formula & space group & functional & harmonic mean of the directional hole effective masses [m_e] \\
\hline
Ga$_{3}$Y$_{5}$N$_{8}$ & C222 & DFT-LDA & 0.433 \\